Bi<sub>3</sub>InSe<sub>6</sub> (#160) / rev-vdW-DF2 / unit cell volume (hexagonal axes): 844.2 Å³ / number of atoms in the cell: 30